{"compound": "LuTiTaO6", "space_group": "P21/c", "method": "Boltzmann equation in r2SCAN", "relative coherence contribution to the lattice thermal conductivity at room temperature (BTE, r2SCAN) [%]": 16.00, "ratio of maximum to minimum directional lattice thermal conductivity at room temperature from the Boltzmann transport equation with the r2SCAN functional": 1.64, "κ_lat along the lowest-conductivity axis (T = 300 K, r²SCAN) [W/(m·K)]": 2.61, "mean ratio of phonon line width to phonon frequency at room temperature (DFT-BTE, r2SCAN) [%]": 2.10, "average κ_L at room temperature (BTE, r2SCAN) [W/(m·K)]": 3.28}
{"compound": "CuPt-ordered GaAlAs2", "space_group": "R3m", "method": "Boltzmann equation in r2SCAN+rVV10", "relative coherence contribution to the lattice thermal conductivity at room temperature (BTE, r2SCAN) [%]": 0.16, "ratio of maximum to minimum directional lattice thermal conductivity at room temperature from the Boltzmann transport equation with the r2SCAN functional": 1.17, "lowest directional κ_L at room temperature (r2SCAN, phonon BTE) [W/(m·K)]": 39.67, "mean ratio of phonon line width to phonon frequency at room temperature (DFT-BTE, r2SCAN) [%]": 0.33, "direction-averaged lattice thermal conductivity κ_L at room temperature from dispersion-corrected r2SCAN [W/(m·K)]": 44.1, "measured": "Al0.5Ga0.5As (alloy, F-43m): thermal conductivity = 11 W/(m K) (alloy)"}
{"compound": "Mg4Sb2O9", "space_group": "P-3c1", "method": "Boltzmann equation in r2SCAN", "relative coherence contribution to the lattice thermal conductivity at room temperature (BTE, r2SCAN) [%]": 4.34, "ratio of maximum to minimum directional lattice thermal conductivity at room temperature from the Boltzmann transport equation with the r2SCAN functional": 1.05, "lowest directional κ_L at room temperature (r2SCAN, phonon BTE) [W/(m·K)]": 10.78, "mean ratio of phonon line width to phonon frequency at room temperature (DFT-BTE, r2SCAN) [%]": 1.14, "average κ_L at room temperature (BTE, r2SCAN) [W/(m·K)]": 10.95, "r2SCAN orientationally averaged lattice thermal conductivity κ_lat for 20 nm grains at room temperature [W/(m·K)]": 3.34}
{"compound": "Al2SbAs", "space_group": "I-42d", "method": "Boltzmann equation in r2SCAN+rVV10", "relative coherence contribution to the lattice thermal conductivity at room temperature (BTE, r2SCAN) [%]": 0.51, "ratio of maximum to minimum directional lattice thermal conductivity at room temperature from the Boltzmann transport equation with the r2SCAN functional": 1.08, "lowest directional κ_L at room temperature (r2SCAN, phonon BTE) [W/(m·K)]": 39.50, "mean ratio of phonon line width to phonon frequency at room temperature (DFT-BTE, r2SCAN) [%]": 0.24, "direction-averaged lattice thermal conductivity κ_L at room temperature from dispersion-corrected r2SCAN [W/(m·K)]": 41.71}
{"compound": "rock-salt ScN", "method": "Boltzmann equation in r2SCAN", "relative coherence contribution to the lattice thermal conductivity at room temperature (BTE, r2SCAN) [%]": 0.00, "ratio of maximum to minimum directional lattice thermal conductivity at room temperature from the Boltzmann transport equation with the r2SCAN functional": 1.00, "lowest directional κ_L at room temperature (r2SCAN, phonon BTE) [W/(m·K)]": 39.38, "mean ratio of phonon line width to phonon frequency at room temperature (DFT-BTE, r2SCAN) [%]": 1.30, "directionally averaged lattice contribution to the thermal conductivity at room temperature (DFT, r2SCAN) [W/(m·K)]": 39.38, "measured": "thermal conductivity = 27.9 W/(m K) (cubic)"}
{"compound": "Cs2ZnSnTe4", "space_group": "I-42m", "method": "Boltzmann equation in r2SCAN+rVV10", "relative coherence contribution to the lattice thermal conductivity at room temperature (BTE, r2SCAN) [%]": 6.11, "ratio of maximum to minimum directional lattice thermal conductivity at room temperature from the Boltzmann transport equation with the r2SCAN functional": 2.45, "lowest directional κ_L at room temperature (r2SCAN, phonon BTE) [W/(m·K)]": 0.79, "mean ratio of phonon line width to phonon frequency at room temperature (DFT-BTE, r2SCAN) [%]": 2.46, "direction-averaged lattice thermal conductivity κ_L at room temperature from dispersion-corrected r2SCAN [W/(m·K)]": 1.17}
{"compound": "MgZn2P2", "space_group": "P-3m1", "method": "Boltzmann equation in r2SCAN+rVV10", "relative coherence contribution to the lattice thermal conductivity at room temperature (BTE, r2SCAN) [%]": 5.00, "ratio of maximum to minimum directional lattice thermal conductivity at room temperature from the Boltzmann transport equation with the r2SCAN functional": 1.42, "lowest directional κ_L at room temperature (r2SCAN, phonon BTE) [W/(m·K)]": 3.06, "mean ratio of phonon line width to phonon frequency at room temperature (DFT-BTE, r2SCAN) [%]": 4.20, "direction-averaged lattice thermal conductivity κ_L at room temperature from dispersion-corrected r2SCAN [W/(m·K)]": 3.92}
{"compound": "Cs2CuNbTe4", "space_group": "C2", "method": "Boltzmann equation in r2SCAN", "relative coherence contribution to the lattice thermal conductivity at room temperature (BTE, r2SCAN) [%]": 15.30, "ratio of maximum to minimum directional lattice thermal conductivity at room temperature from the Boltzmann transport equation with the r2SCAN functional": 4.26, "lowest directional κ_L at room temperature (r2SCAN, phonon BTE) [W/(m·K)]": 0.21, "mean ratio of phonon line width to phonon frequency at room temperature (DFT-BTE, r2SCAN) [%]": 5.68, "directionally averaged lattice contribution to the thermal conductivity at room temperature (DFT, r2SCAN) [W/(m·K)]": 0.48}
{"compound": "Ra2HgSn", "space_group": "Amm2", "method": "Boltzmann equation in r2SCAN", "relative coherence contribution to the lattice thermal conductivity at room temperature (BTE, r2SCAN) [%]": 5.65, "mean ratio of phonon line width to phonon frequency at room temperature (DFT-BTE, r2SCAN) [%]": 3.67}
{"compound": "ZrGe2O6", "space_group": "P-31m", "method": "Boltzmann equation in r2SCAN", "relative coherence contribution to the lattice thermal conductivity at room temperature (BTE, r2SCAN) [%]": 2.57, "ratio of maximum to minimum directional lattice thermal conductivity at room temperature from the Boltzmann transport equation with the r2SCAN functional": 1.12, "lowest directional κ_L at room temperature (r2SCAN, phonon BTE) [W/(m·K)]": 15.90, "mean ratio of phonon line width to phonon frequency at room temperature (DFT-BTE, r2SCAN) [%]": 1.20, "average κ_L at room temperature (BTE, r2SCAN) [W/(m·K)]": 17.13, "r2SCAN orientationally averaged lattice thermal conductivity κ_lat for 20 nm grains at room temperature [W/(m·K)]": 6.38}
{"compound": "Cd5OS4", "space_group": "I-4m2", "method": "Boltzmann equation in r2SCAN", "relative coherence contribution to the lattice thermal conductivity at room temperature (BTE, r2SCAN) [%]": 1.98, "ratio of maximum to minimum directional lattice thermal conductivity at room temperature from the Boltzmann transport equation with the r2SCAN functional": 1.56, "lowest directional κ_L at room temperature (r2SCAN, phonon BTE) [W/(m·K)]": 4.38, "mean ratio of phonon line width to phonon frequency at room temperature (DFT-BTE, r2SCAN) [%]": 1.28, "average κ_L at room temperature (BTE, r2SCAN) [W/(m·K)]": 6.03, "r2SCAN orientationally averaged lattice thermal conductivity κ_lat for 50 nm grains at room temperature [W/(m·K)]": 2.8}
{"compound": "ε-InSe", "method": "Boltzmann equation in r2SCAN+rVV10", "relative coherence contribution to the lattice thermal conductivity at room temperature (BTE, r2SCAN) [%]": 1.00, "ratio of maximum to minimum directional lattice thermal conductivity at room temperature from the Boltzmann transport equation with the r2SCAN functional": 7.82, "lowest directional κ_L at room temperature (r2SCAN, phonon BTE) [W/(m·K)]": 1.47, "mean ratio of phonon line width to phonon frequency at room temperature (DFT-BTE, r2SCAN) [%]": 0.90, "average κ_L at room temperature (BTE, r2SCAN) [W/(m·K)]": 8.14, "measured": "InSe (γ, R3m): thermal conductivity = 8.5 W/(m K) (in the basal plane)"}